| formula | symmetry | case | method | remark | result |
|---|---|---|---|---|---|
| orthorhombic Cu₂InF₆ | Pnnm | - | r²SCAN | - | E_above_hull 88 meV atom⁻¹; cohesion energy 3.79 eV/atom; density 4.80 g/cm3 |
| Ba3Ni2O5 | P4/mmm | - | r²SCAN+U | - | enthalpy of formation -1.9 eV/atom |
| cubic CuMn₂O₄ | Fd3̄m | spins up-up-down-down | WC | - | DOS within ~0.4 eV of E_F 0.633 states/eV per atom; maximum local spin moment 2.240 μB; energy relative to the ferromagnetically initialized state 94.96 meV per Mn atom |
| hexagonal Zr₃Ni₄Ge₂ | P6̄2m | - | r²SCAN | - | absolute value of the nuclear quadrupole coupling constant of germanium 24.0 MHz; Ge NQR frequency ν_NQR (highest line) 4.00 MHz |
| monoclinic RbZn₄(BO₃)₃ | P2/c | lithium dopant on a zinc site (Li_Zn), site 4g at 0.49 0.15 0.12, in the growth that favours it most | r²SCAN with HSE06 band edges | further charges may be stable | energy of defect formation with the Fermi level at the gap centre 0.17 eV |
| PbSe (100) (Fm3̄m) with a TaB₂ (101̄2) (P6/mmm) overlayer | - | - | r²SCAN+rVV10 | - | d_min (film–substrate) 2.63 Å |
| rhombohedral Sc₄Rh₂CuZn (101̄0) surface | R3̄m | 5.3 Å film | r²SCAN | - | surface energy γ 1.6 J/m² |
| MgZnSe2 | P-4m2 | (118) surface | r²SCAN | - | surface IP 6.0 eV |